CdZnSe2 (I-42d) | r2SCAN+rVV10 | 298 K rms displacement ⟨u_c²⟩^(1/2) of cadmium atoms: 0.137 Å | root-mean-square displacement of cadmium perpendicular to the c axis at 298 K: 0.131 Å | 298 K rms displacement ⟨u_c²⟩^(1/2) of zinc atoms: 0.120 Å | root-mean-square displacement of zinc perpendicular to the c axis at 298 K: 0.123 Å | 298 K rms displacement ⟨u_c²⟩^(1/2) of selenium atoms: 0.111 Å | root-mean-square displacement of selenium perpendicular to the c axis at 298 K: 0.110 Å
NbWMn2 (Pm-3m) | MACE-MPA-0 (machine-learned potential) | E$_{form}$: -0.06 eV atom⁻¹
cubic AlAs(110) deposited on cubic GaP(110) | r2SCAN+rVV10 | valence band offset ΔE$_v$ (positive if lower in GaP): 0.04 eV
RbNaHgF6 (P312) | DFT (r2SCAN) | magnetization M: 0.22 μB per atom
V$_2$RuSi (Ama2, No. 40) | DFT (r2SCAN) | elastic stiffness constant C$_{11}$: 429 GPa | elastic stiffness constant C$_{12}$: 156 GPa | elastic stiffness constant C$_{13}$: 141 GPa | elastic stiffness constant C$_{22}$: 406 GPa | elastic stiffness constant C$_{23}$: 179 GPa | elastic stiffness constant C$_{33}$: 427 GPa
Ca2NiC4 (Ibam) | DFT (r2SCAN) | V$_{zz}$ at the Ca nucleus: -1.62 ×10²¹ V/m² | electric field gradient asymmetry η at the calcium nucleus: 0.82 | size of the Ca NMR quadrupolar coupling C$_Q$: 1.60 MHz | highest pure quadrupole resonance frequency of calcium: 0.318 MHz | V$_{zz}$ at the Ni nucleus: 0.72 ×10²¹ V/m² | electric field gradient asymmetry η at the nickel nucleus: 0.98
In$_{0.9}$Sc$_{0.1}$NbO$_4$ (P2/c, No. 13), chemically disordered alloy | hybrid DFT (HSE06) | separation between the VBM and the conduction-band edge close to wave vector (0.44, 0, 0.47): 5.30 eV
a-Sb$_{34}$As$_{13}$Se$_{53}$ | r2SCAN+rVV10 (remark: a learned potential made the glass) | harmonic heat capacity at 500 K: 0.265 kJ/(kg K) | harmonic heat capacity at 600 K: 0.266 kJ/(kg K)
CaCuScTe3 (P21/m) | HSE06 with spin–orbit coupling | Seebeck coefficient S (undoped, DOS scattering, 900 K): -96 μV K⁻¹
Pt$_4$Al (121) surface (I4/m, No. 87) | DFT (r2SCAN) | γ$_{surf}$: 1.46 J m⁻²
Fe$_6$O$_5$F$_7$ (P1, No. 1) | r2SCAN+U | elastic stiffness constant C$_{24}$: -16.7 GPa | elastic stiffness constant C$_{25}$: -10.2 GPa | elastic stiffness constant C$_{26}$: -7.8 GPa | elastic stiffness constant C$_{34}$: -14.1 GPa | elastic stiffness constant C$_{35}$: -4.8 GPa | elastic stiffness constant C$_{36}$: -4.0 GPa
ZnGeAsP (I212121) | DFT (r2SCAN) | mean Bader effective charge Q$_B$ of Zn: 0.62 e | mean Bader effective charge Q$_B$ of Ge: 0.64 e | mean Bader effective charge Q$_B$ of As: -0.55 e | mean Bader effective charge Q$_B$ of P: -0.71 e
Cs$_2$ReO$_2$S$_2$ (C2/c, No. 15) | r2SCAN+rVV10 | E_above_hull: 47 meV atom⁻¹ | cohesive energy E$_c$: 4.56 eV atom⁻¹ | mass per unit volume: 4.80 g/cc | formation energy with SOC: -1.498 eV atom⁻¹
InAs, substitutional bromine impurity at the arsenic site | r2SCAN+rVV10 with HSE06 band edges | E(2+/+) - E$_{VBM}$: 0.41 eV | E$_{CBM}$ - E(2+/+): 0.01 eV | E(+/0) - E$_{VBM}$: 0.42 eV | donor ionization energy (+/0): 0.00 eV
OsIrSiP$_7$ (Pc, No. 7) | DFT (r2SCAN) | mean atomic volume: 15.7 Å³ per atom
TlCdCo2Br8 (P-1) | r2SCAN+U+rVV10 | DOS(E$_F$) (with SOC): 0.27 per eV per atom